Computed values

KGeH₂F₈ in P1̄ by r2SCAN shifted to the HSE06 gap => n (λ = 589 nm, E at 51° to a) 1.38, n (λ = 589 nm, E at 42° to a) 1.41, principal refractive index at 589 nm (35° from b) 1.76
ordered Mg₀.₅Zn₀.₅SiN₂ in P2₁ by DD-r2SCANH with spin-orbit coupling => computed band gap 5.99 eV
Sr₂ZnBiSb in Cmc2₁ by r2SCAN+rVV10 => upper limit on the depth of the polar energy well 49.9 meV per atom, nonpolar reference energy per atom above the polar state 49.9 meV per atom
Nb₅Al in Cmmm, (010) surface plane, 13.6 Å thick by r2SCAN+SOC => computed band gap 0.00 eV
Au₂SnTe in P2₁/m by HSE06 => computed band gap 0.00 eV
SbTeSe in C2/m by HSE06 with spin–orbit coupling => thermopower S (undoped, best-conducting direction, 300 K) -230 uV/K, thermopower S (undoped, best-conducting direction, 600 K) -182 uV/K, thermopower S (undoped, best-conducting direction, 900 K) -183 uV/K, thermopower S at 300 K (undoped, direction of second-highest electrical conductivity) 322 uV/K, thermopower S at 600 K (undoped, direction of second-highest electrical conductivity) 191 uV/K, thermopower S at 900 K (undoped, direction of second-highest electrical conductivity) 164 uV/K
GaGeF₅ in Immm, conduction electrons by r2SCAN with spin–orbit coupling => Seebeck coefficient (1e+18 cm⁻³ doping, 300 K) -539 uV/K, Seebeck coefficient (1e+19 cm⁻³ doping, 300 K) -343 uV/K, Seebeck coefficient (1e+20 cm⁻³ doping, 300 K) -163 uV/K, Seebeck coefficient (1e+21 cm⁻³ doping, 300 K) -46 uV/K
iron(III) phosphite (Fe₂(HPO₃)₃) in P6₃/m, 600 K by r2SCAN+U => volumetric heat capacity at constant volume 2.70 MJ/(m³ K)
CuHg(SeO₃)₂ in P2₁/c by r2SCAN+U => size of the spin moment per copper atom with spin-orbit interaction included 0.71 μ_B
Cs2ZrGe3O9 in P63/m by r2SCAN => number of 5p electrons per cesium atom in filled states 5.9, barycentre of the filled part of the Cs 5p band referenced to the valence band edge Ev -6.01 eV, number of 4d electrons per zirconium atom in filled states 1.7, barycentre of the filled part of the Zr 4d band referenced to the valence band edge Ev -2.65 eV, number of 4s electrons per germanium atom in filled states 0.5, barycentre of the filled part of the Ge 4s band referenced to the valence band edge Ev -6.97 eV
BiSnI₅ in C2/m by DD-RSH-CAM with spin-orbit coupling => computed band gap 1.71 eV
Ba₂MgAl₃Ge₄ in C222, Cd_Al center (5-fold site), on 1 of 9 sublattice sites by HSE06 => ΔE_sub 0.10 eV
RbTlOsF6 in P312 by r2SCAN => computed lowest direct bandgap 0.72 eV, computed Eg^SOC 0.64 eV
Ba₂IrPtZn₆ in Fm3̄m by r2SCAN => interband ε2 at 3 eV 14, interband ε2 at 5 eV 7.4
Mn₃Se₄Te₂ in P3m1 by LDA => density of states within about 0.4 eV of the Fermi energy 0.485 states/eV per atom, spin polarization near the Fermi level 28.46 %, maximum spin magnetic moment on a single atom 3.605 μ_B
RbNiAsF₆ in P3 by r2SCAN+U => electron effective mass in the ab plane 14 m₀, electron effective mass along [001] 21 m₀
ScHfSb in P4/nmm by r2SCAN => calculated density 8.36 g/cm³, ΔE vs. competing phases 20 meV per atom, DOS at the Fermi level 0.82 per eV per atom
KFe(SO₅)(SO₄) in P2₁/m by r2SCAN+U => mean atomic volume 14.1 Å^3/atom
Cr₂AlC/4H-SiC(0001̄) contact by r2SCAN with HSE06 band edges (remark: this method failed its lab check) => n-SBH 2.34 eV, p-SBH 0.80 eV
Y₄AlSiO₈N in P2₁/c by r2SCAN => electron density-of-states effective mass 0.57 m₀, Nc at 300 K 1.1e+19 cm^-3, splitting between the lowest and second-lowest conduction bands 0.55 eV, hole eff. mass 4.5 m₀, mh* (DOS) 9.5 m₀, effective density of states at the valence band edge at 300 K 7.3e+20 cm^-3
ScTaS₄ in P2/m, under biaxial strain of +1.6% in the (100) plane by HISS+SOC => computed direct band gap 1.317 eV
Tl₃Pu₃HfS₈ in R3̄m by r2SCAN+rVV10 => net magnetization 0.00 Bohr magnetons per atom
HoRhGe in Pnma by r2SCAN => average QTAIM atomic volume of Ho 15.7 Å3, average QTAIM atomic volume of Rh 20.8 Å3, average QTAIM atomic volume of Ge 18.6 Å3
LaMnInSe₃ in Pnma by r2SCAN+rVV10 => formation energy relative to the convex hull 62 meV per atom, cohesive energy 4.41 eV/atom, calculated density 5.63 g/cm³
BiVO4 in C2, (100) surface, 6.3 Å film by PBEsol => γ_surf 0.36 J/m^2
CaPdIn in Pnma by r2SCAN => (ρλ)_max (worst transport axis) 24.7 ×10⁻¹⁶ Ω m²
Co₅B₂P in I4/mcm by r2SCAN => bare conduction-electron plasma energy Ep 3.09 eV, lowest of the three principal unscreened plasma energies 2.92 eV, absorptance averaged over the solar spectrum in the opaque limit 44 %, daylight transmission at 10 nm thickness 26 %, average interband ε₂ between 800 and 2500 nm 39
Sc₂MgFe in I4/mmm, double counting: fixed, bands: r2scan, kelvin: 600 by r2SCAN+DMFT at 600 K with a fixed double counting, paramagnetic => DMFT bandgap Eg in the PM phase 0.0 eV, DMFT mass enhancement 1.20, DMFT electronic specific heat coefficient per formula unit 11.3 mJ/(mol K²), largest screened local moment along one axis from paramagnetic DMFT 0.50 μ_B, largest instantaneous local magnetic moment along one axis from DMFT 1.75 μ_B
SrPd₂Sn in Pnma by r2SCAN => zz component of the Sr electric-field-gradient tensor in its principal axis system 2.77 ×10²¹ V/m², electric field gradient asymmetry η at the strontium nucleus 0.53, Sr quadrupolar coupling constant CQ (absolute value) 20.4 MHz, highest Sr NQR frequency 3.32 MHz, zz component of the Pd electric-field-gradient tensor in its principal axis system 6.76 ×10²¹ V/m², electric field gradient asymmetry η at the palladium nucleus 0.86
Cs₆Fe₂O₅ in Cm by r2SCAN+U+rVV10 => net magnetization 0.00 Bohr magnetons per atom
Pb₂(Se₂)(SeH)₂ in P1 by r2SCAN with spin–orbit coupling => energy separation of the spin-split valence bands 87 meV, valence-band spin-splitting constant 0.98 eV Å, spin-orbit-induced spin splitting in the conduction band 230 meV
SrAlSi in I4₁md by r2SCAN => absorption cross section per particle volume (C_abs/V) for a small sphere immersed in water, 400 to 700 nm 13 μm²/μm³, absorption cross section per particle volume (C_abs/V) for a small sphere immersed in water, 700 to 1350 nm 8.6 μm²/μm³